[WC] Hf4Ru7Si6 (Im-3m), neutral point defect V_Hf, 34-site supercell, all Δμ = 0 relative to the elemental phases (remark: doubtful: it includes the strain energy of another functional's geometry): formation energy = 4.73 eV
[r2SCAN] Hf2SnC MAX phase (P63/mmc), neutral C vacancy, C-rich: formation energy = 3.55 eV
[r2SCAN] Ca9In4N (P-1), neutral point defect V_In, 28-site supercell, all Δμ = 0 relative to the elemental phases: formation energy = 1.50 eV
[r2SCAN] TiIrGe (Pnma), neutral point defect V_Ge, 24-site supercell, all Δμ = 0 relative to the elemental phases: formation energy = 2.19 eV
[r2SCAN] η-MgZn2, neutral point defect V_Mg, under magnesium-rich conditions: formation energy = 1.05 eV
[r²SCAN+rVV10] 1T-tin diselenide, neutral point defect V_Se, under selenium-rich conditions: formation energy = 1.82 eV
[r2SCAN] Ca3InN3 (P63/m), neutral In vacancy, 28-atom cell, from the pure elements: formation energy = 3.51 eV
[r2SCAN] MgAuGa (P-62m), neutral point defect V_Ga, under gallium-rich conditions: formation energy = 0.96 eV
[MACE-MPA-0 (machine-learned potential)] BaMgAsH (P4/nmm), neutral point defect V_H, 32-site supercell, all Δμ = 0 relative to the elemental phases: formation energy = 0.84 eV
[r2SCAN] TiNi3Si4 (Pm), neutral point defect V_Ti, 32-site supercell, all Δμ = 0 relative to the elemental phases: formation energy = 2.18 eV
[r2SCAN] Sc3RuSi3 (Pnma), neutral point defect V_Ru, under ruthenium-rich conditions: formation energy = 2.99 eV